Simulation summary

Nb3As (Pm-3n) by MACE-MPA-0 (machine-learned potential) → lowest optical phonon frequency at Γ (imaginary shown as negative) 111.0 1/cm
Cr3Ti3Nb2O16 (P1, No. 1) by HSE06 hybrid DFT → theoretical direct gap Eg^dir 1.95 eV
NaCuPO4 (P212121) by r2SCAN+U → formation energy from the elements -2.1 eV per atom
AgHg2InS4 (I-42m, No. 121) by r2SCAN+rVV10 shifted to the HSE06 gap → static index of refraction (electronic only) 2.75, optical dielectric constant 7.58, 589 nm refractive index 2.74, static electronic birefringence 0.020, birefringence at 589 nm 0.067, direct absorption edge (α = 1 μm⁻¹) 0.94 eV
CuCdBr4 (P2_1/c, No. 14) by r2SCAN+rVV10 → effective electron mass at 25° to the a* axis 7.1 m_e, effective mass of electrons at an angle of 5° to [10−1] 19 m_e, electron m* (∥ b) 20 m_e
La2CrGa6 (Fm-3m, No. 225) by r2SCAN meta-GGA → Ga 4s orbital occupancy per atom 1.1, band center ε_4s − EF of occupied Ga states -5.96 eV, Ga 4p orbital occupancy per atom 2.0, band center ε_4p − EF of occupied Ga states -2.72 eV
Tl3Pu2Br8 (C2/m, No. 12) by r2SCAN+U → average net Bader charge per Tl atom 0.69 e, average net Bader charge per Pu atom 1.75 e, average net Bader charge per Br atom -0.70 e
DyMoO4Cl (C2/m, No. 12), N(O), 8j, frac. coords. 0.2 0.31 0.15 by HSE06 hybrid DFT (remark: 4f levels left out) → transition level ε(+/-) measured from the VBM 1.53 eV, transition level ε(+/-) measured down from the CBM 2.27 eV
4H-GeC (P6_3mc, No. 186) by HSE06 hybrid DFT → theoretical Eg^dir 4.215 eV, hole eff. mass (directional harmonic avg.) 0.438 m_e
Sr6CaHf(BO3)6 (R-3), B vacancy by r2SCAN with HSE06 band edges (remark: further charges may be stable) → no-phonon line energy for electron trapping by the defect in charge state -1 3.33 eV, configuration-coordinate crossing-point barrier for electron capture by the -1 charge state 0.01 eV
Cr2P (Pnma) by r2SCAN meta-GGA → net magnetic moment μ 0.0 μB per atom
amorphous As36Ge32Se32 by r2SCAN with HSE06's shift (remark: a learned potential made the glass) → n (λ = 1550 nm) 3.563